| Formula | Space group | Functional | Drude plasma energy ħΩ_p [eV] | v$_F$,rms [×10⁵ m/s] | ρ$_0$ × λ [×10⁻¹⁶ Ω m²] | Lowest Drude plasma frequency [eV] | Largest intraband plasma frequency [eV] | ρλ product along the best axis [×10⁻¹⁶ Ω m²] |
|---|---|---|---|---|---|---|---|---|
| Ga$_2$In$_5$Ag | Cmcm, No. 63 | r²SCAN | 6.96 | 10.6 | 11.4 | 6.08 | 8.30 | 8.43 |